Within HSE06, Cd₄TeSe₃ in Pmm2 is found to have a calculated minimum direct band gap of 1.28 eV. Within r²SCAN, ScAu₃ in I4/mmm is found to have a rigidity modulus of 37.9 GPa, a Young's modulus of 104 GPa, a ν of 0.37, a volumetric mass density of 14.7 g/cm³, a bulk modulus under hydrostatic loading of 135 GPa and an A^U of 1.3. Within r²SCAN, MgAg₂GeSSe₃ in Cm is found to have a directionally averaged hole effective mass (harmonic mean) of 0.345 m₀. Within r2SCAN with HSE06's shift, amorphous Ge36In5Se59 (remark: a learned potential made the glass; this method failed a lab check: Tauc gap, between like materials) is found to have a calculated Tauc gap of 1.324 eV. Be₂SnSiP₄ in I4̄ (temperature: 300, mass of: Sn, mass: 28.1) was studied in Boltzmann equation in r2SCAN, with Sn's mass set to 28.1, where its Tr(κph)/3 at T = 300 K from the phonon Boltzmann equation at the r2SCAN level, with one atomic species assigned a different mass equals 72.75 W/m-K, its lattice thermal conductivity along the most conductive direction at 300 K (BTE, r2SCAN, atomic mass of one element changed) equals 75.73 W/m-K, its lattice thermal conductivity along the least conductive direction at 300 K (BTE, r2SCAN, one element's atomic mass modified) equals 66.81 W/m-K, its r2SCAN-BTE phonon thermal conductivity anisotropy factor (highest/lowest direction) at 300 K after changing the atomic mass of one element equals 1.13, its mean phonon thermal conductivity of the isotopically pure crystal at 300 K from the Boltzmann transport equation in r2SCAN, with the mass of one element altered equals 74.33 W/m-K and its mean fractional linewidth ⟨Γ/ω⟩ at T = 300 K from the phonon BTE (r2SCAN, one element assigned a different mass) equals 0.30 %. Ba₂GeBiAs in P2₁/m was studied in r2SCAN+rVV10, where its calculated energy gap equals 0.00 eV. Within r2SCAN+U, Y₂AlVO₆ in P2₁/c is found to have a ΔHf of -3.50 eV atom⁻¹. Within r2SCAN+rVV10, C₃H₁₁NO₇P₂Zn in P1̄ is found to have a rigidity modulus of 13.9 GPa, a Young's modulus of 36.1 GPa, a ν of 0.30, a volumetric mass density of 2.24 g/cm³, a bulk modulus under hydrostatic loading of 29.5 GPa and an A^U of 1.5. Within SCAN, SrZrFe4Ge4 in C2/m is found to have a net spin moment of 0.90 μ_B/atom. Cl on the Se site next to In on the Zn site in zincblende ZnSe was studied in HSE06, where its total magnetic moment in charge state +2 equals 0 μB and its total magnetic moment in charge state 0 equals 0 μB. Within HSE06, K₂BaGeSe₄ in I4̄2m is found to have a calculated minimum direct band gap of 2.69 eV and a calculated Eg (with SOC) of 2.67 eV. Within HSE06, ZrNi₆Al in P4/mmm (at 4 GPa) is found to have a lowest optical-branch frequency at the BZ center (negative for an imaginary mode) of 145.5 1/cm. ThPoSe in Pnma was studied in r2SCAN+rVV10, where its centre of gravity of the occupied Se 4p states with respect to the top of the valence band equals -3.51 eV. CaPt₄Sb₂ in P4₂/mnm was studied in r²SCAN, where its ΔHf equals -0.57 eV atom⁻¹. Within r²SCAN, TiPd₆Cu₅ in Cmmm is found to have an average volume per atom of 13.5 Å^3/atom. Pd₄CuAu₄ in I4/mmm was studied in r²SCAN, where its real part of the dielectric function at 633 nm equals -8.4 and its imaginary dielectric function ε2(633 nm) equals 16. Within EAM (force field), Fe₇Ni in Cmmm (+2.4% equibiaxial strain in (001)) is found to have a strain energy Es of 14.57 meV/atom and an average in-plane normal stress (+ tensile, − compressive) of 8.117 GPa. Within r²SCAN, ScTi₂B₆ in P6/mmm is found to have an elastic stiffness C11 of 630 GPa, an elastic stiffness C12 of 51.1 GPa, an elastic stiffness C13 of 86.0 GPa, an elastic stiffness C33 of 441 GPa and an elastic stiffness C44 of 241 GPa. NiRh₄Ir₇ in P1̄ was studied in r²SCAN, where its site-resolved magnetic moment (Ni) equals 0.87 μB. Within HSE06, MnGa₂Cl₈ in C2/m is found to have a calculated minimum direct band gap of 4.95 eV. The 119Sn Mössbauer spectrum of LaPtSn2 in Immm was studied in r²SCAN, where its average isomer shift relative to CaSnO₃ or SnO₂ equals 1.87 mm/s. V₂Se₉(111̄) in C2/c (Se termination above Se and Se) was studied in r2SCAN+rVV10, where its tensile surface stress τ averaged over in-plane directions equals 0.1 N/m. Within r2SCAN with HSE06 band edges, a Zn vacancy defect in ZnO in P6₃mc (2b position, (x, y, z) = (1/3, 2/3, 0.83), growth chemical potentials giving the defect its lowest E_form) (remark: further charges may be stable) is found to have a formation energy at the VBM for charge state +2 of 4.26 eV, a formation energy at the VBM for charge state +1 of 4.81 eV, a formation energy at the VBM for charge state 0 of 4.78 eV, a formation energy at the VBM for charge state -1 of 5.01 eV and a formation energy at the VBM for charge state -2 of 6.71 eV. AuReO4 in I-4 was studied in r²SCAN (remark: doubtful: it relaxed to a cell whose proportions differ from the given one's by over 8%), where its calculated direct band gap equals 1.669 eV. Within PET-OMAD-S (machine-learned potential), Rh₈Sn(001) in I4/mmm (film thickness 3.8 Å) is found to have a surface energy γ of 2.24 J/m2. Within r2SCAN with HSE06 band edges, O on N's site in alpha-Si3N4 in P31c (site 6c at 0.0 0.69 0.04) is found to have an E(+1/−1) - E_VBM of 4.21 eV and an E_CBM - E(+1/−1) of 1.92 eV. the interface of Zn₀.₇₅Mg₀.₂₅S₀.₈₁₂₅Te₀.₁₈₇₅ with HgMgS (Hg fraction 0.0625), strained to ZnSe (001) was studied in HSE06 + SOC, where its conduction band discontinuity ΔEc (positive if higher in Hg₀.₀₆₂₅Mg₀.₉₃₇₅S) equals -0.094 eV, its valence band discontinuity ΔEv (positive if higher in Zn₀.₇₅Mg₀.₂₅S₀.₈₁₂₅Te₀.₁₈₇₅) equals 1.264 eV, its calculated bandgap of Zn₀.₇₅Mg₀.₂₅S₀.₈₁₂₅Te₀.₁₈₇₅ equals 2.638 eV and its calculated bandgap of Hg₀.₀₆₂₅Mg₀.₉₃₇₅S equals 3.808 eV. Within r²SCAN, Ba5P2OS in Cmc21 is found to have a n (E ∥ a) of 2.622, a refractive index for light polarized along the b axis of 2.542 and a refractive index nc (E ∥ c) of 2.567. Within r2SCAN+rVV10, the (100) surface of Sr(XeF2)3(PF6)2 in C2/m (ending in 3 F over F, 2 Xe, F, 2 Xe, F (out of 3 F) and F, from the bulk band edges) is found to have a surface ionisation energy of 8.89 eV. Within LDA, the (001) surface of CrB4 in Pnnm (4.2 Å film) (remark: doubtful: it includes the strain energy of another functional's geometry) is found to have a surface energy γ of 3.71 J/m2. Hf₂ZrNiPd₃As₄ in Pm was studied in r2SCAN + SOC (remark: The undoped crystal's own electrons and holes change the coefficient by 10 μV/K or more up to 10²⁰ per cm³ at 300 K, up to 10²¹ at 600 K and up to 10²¹ at 900 K, and the second set's often at heavier doping and lower temperature too. Those values, of which some even have their sign reversed, hang on the overlap, and on giving electrons and holes the same relaxation time. r2SCAN can close a real gap. HSE06 gives these bands no gap), where its undoped conductivity σ divided by scattering time τ at 300 K equals 19 ×10¹⁸ per Ω m s, its undoped conductivity σ divided by scattering time τ at 600 K equals 21 ×10¹⁸ per Ω m s and its undoped conductivity σ divided by scattering time τ at 900 K equals 24 ×10¹⁸ per Ω m s. Electron transport in cotunnite-type PbBr₂ in Pnma was studied in HSE06 + SOC, where its Seebeck coefficient α for a doping density of 1e+18/cm³ at 900 K equals -789 μV/K, its Seebeck coefficient α for a doping density of 1e+19/cm³ at 900 K equals -591 μV/K, its Seebeck coefficient α for a doping density of 1e+20/cm³ at 900 K equals -392 μV/K and its Seebeck coefficient α for a doping density of 1e+21/cm³ at 900 K equals -193 μV/K.